DFT results

## amorphous Co₈₄Ta₁₀W₆ (at.%)
r²SCAN results
remark: a learned potential made the glass; some cells are partly ordered
harmonic heat capacity at 500 K: 0.309 J/g·K
harmonic heat capacity at 600 K: 0.311 J/g·K

## amorphous Ge₁₃Se₅₇S₃₀ (at.%)
r2SCAN+rVV10 results
remark: a learned potential made the glass
harmonic heat capacity at 100 K: 0.246 J/g·K
harmonic heat capacity at 150 K: 0.300 J/g·K
harmonic heat capacity at 200 K: 0.331 J/g·K
harmonic heat capacity at 250 K: 0.349 J/g·K
harmonic heat capacity at 300 K: 0.360 J/g·K
harmonic heat capacity at 400 K: 0.372 J/g·K